1. orthorhombic Rh2Si3Y3 in Cmcm, no. 63, W in dilute solid solution: r2SCAN meta-GGA (remark: it replaces Rh; with a chemical potential of -1.49 eV for the replaced atom) heat of solution with respect to the pure elemental solute 0.79 eV
2. tetragonal NbP in I41md, no. 109, Ru in dilute solid solution: r2SCAN meta-GGA (remark: it replaces Nb; with a chemical potential of -2.11 eV for the replaced atom) heat of solution with respect to the pure elemental solute -0.08 eV
3. α-SnO in P4/nmm, dilute W solute: r2SCAN+rVV10 (remark: it replaces Sn; with a chemical potential of 0.0 eV for the replaced atom) heat of solution with respect to the pure elemental solute 3.03 eV
4. C54 TiSi2 in Fddd, dilute Ru solute: r2SCAN meta-GGA (remark: it replaces Ti; with a chemical potential of -1.59 eV for the replaced atom) heat of solution with respect to the pure elemental solute -1.15 eV